{"formula": "Zn4S3Te", "sg": "R3m", "xc": "PBE0", "calculated minimum direct band gap [eV]": 1.842}
{"formula": "Ba5Bi3F", "sg": "I4/mcm", "xc": "r²SCAN+rVV10", "K0 [GPa]": 28}